Computed values

formula	space group	system	experimental value	theory	remark	result
Ga2AlAs3	I-4m2	-	-	GW (G0W0@PBE)	-	calculated bandgap energy 1.7 eV
TaNBr	Pmmn	-	-	r2SCAN+rVV10	-	area-normalized exfoliation energy 16.5 meV/Å^2
Hf2SiGeO8	Immm	-	-	PBEsol	-	calculated bandgap energy 1.6 eV
NaLi3O2	Pn-3m	-	-	PBE	doubtful	hole effective mass mh* harmonically averaged over directions 1.538 mₑ
HfS2	P63mc	-	-	r2SCAN+rVV10	-	magnetic moment 0.0 μ_B/atom
gallium mononitride	-	at 9 GPa	GaN (2H, P63mc) at ambient pressure: band gap 3.4 eV	HSE06@PBE	-	calculated smallest direct gap 3.551 eV
Ce3Cr2N6	I4/mmm	-	-	r²SCAN	-	bulk elastic modulus 176 GPa
RbPmF4	P4/mmm	-	-	HSE06	4f levels left out	calculated smallest direct band-gap energy Eg,dir 8.84 eV
potassium lutetium sulfide	R-3m	-	-	r²SCAN	-	density 4.68 g/cm3; cohesive energy (E_coh) 4.91 eV per atom
Al18Ga18N36 with the C–Si pair defect	-	-	-	HSE06 momentum matrix elements and transition energies	-	electron radiative capture coefficient 3.87 10⁻¹³ cm³/s
SnSe with 30% SnS, doped with 10^19.83 cm⁻³ Na, grown at 300 °C with anion share 1	-	-	-	VASP (PBEsol with hybrid band edges)	in holes, at the solubility limit	log10 of the doping limit in cm⁻³ 19.51
B2 YRh	Pm-3m	-	-	r²SCAN	-	ρph(300 K) along the best-conducting direction (r2SCAN) 5.92 uOhm cm; ratio of the largest to the smallest principal resistivity calculated with r2SCAN 1; ρph(77 K) from Ziman's formula with r2SCAN 1.13 uOhm cm; r2SCAN relative temperature coefficient of the electron-phonon resistivity, d(ln ρ)/dT, at room temperature 0.35 % per K; electron momentum relaxation time at room temperature (Drude model) 39.2 fs; Drude plasma frequency calculated with r2SCAN 4.59 eV
GaAl2PAs2(010) surface	Imm2	6.0 Å film	-	HSE06@PBE	-	calculated bandgap energy 1.1 eV
Mg4ZnO5	-	(100) thin film, about 9 Å thick ({211} on the underlying cubic axes), with Sn for the outermost Mg	-	HSE06@PBE	-	EA 4.3 eV
purple plague (gold dialuminide)	Fm-3m	(111) facet	-	PBE	-	E_vac − EF 4.3 eV
lithium orthotitanate	Cmcm	-	-	HSE06	-	calculated smallest direct band-gap energy Eg,dir 6.52 eV
α-dilithium oxide	-	-	-	PBE	-	CBM effective mass 0.66 mₑ
OsC2	Pmmn	-	-	PET-OMAD-S (machine-learned potential)	-	mean atomic volume 11 Å³ per atom
rock-salt lanthanum monophosphide(001) surface	Fm-3m	9.1 Å film	-	WC	-	E_vac − EF 3.7 eV
Li3Mn2NiP3	P4/nmm	double counting: fixed, kelvin: 600	-	PBEsol+DMFT at 600 K with a fixed double counting	-	DMFT magnetic-ion character of the band-edge states (lesser of the two edge values, 0 if there is no gap or a broad band defines it) 0.0 %
BaBr2·2H2O	C2/c	-	density 3.69 g/cm³ (specific gravity)	r²SCAN	-	density 3.83 g/cm3; energy relative to competing phases -22 meV atom⁻¹; cohesive energy (E_coh) 3.76 eV per atom
K4BeP2	R-3m	-	a = 5.588, c = 25.132 Å	PBEsol	-	a-axis length 5.513 Å; cell parameter along the c axis 25.01 Å; density 1.721 g/cm3; average distance from each atom to its closest neighbor 2.720 Å
Cs2TeS2	Cmc2_1	-	-	r2SCAN+rVV10, for one domain at 0 K	-	absolute c-axis piezoelectric strain coefficient d33 11.2 pC/N
Li3Fe2O8	C2	-	-	PBE	-	calculated bandgap energy 0.0 eV